Computed values

When Cu₃VSe₂S₂ [Cmm2, no. 35] is calculated with DFT (r2SCAN), the mean Bader basin volume (Cu) is 14.0 Å³, the mean Bader basin volume (V) is 9.6 Å³, the mean Bader basin volume (Se) is 30.0 Å³ and the mean Bader basin volume (S) is 26.4 Å³.

We ran DFT (r2SCAN) on Ca₂BiO₂(AsO₄) [Cmc2₁, no. 36] and found that its refractive indices for light polarised (along a) is 1.834, its refractive indices for light polarised (along b) is 1.841 and its refractive indices for light polarised (along c) is 1.965.